First-principles data

[r²SCAN+rVV10] orthorhombic BiGe4Te5 [Immm, no. 71], neutral vacant bismuth site: change of the net moment by a vacancy = 0.00 μB